DFT results

Within r2SCAN+rVV10, trigonal WMo<sub>2</sub>Te<sub>2</sub>S<sub>4</sub> [P3m1] is found to have a density ρ of 6.69 g/cm³.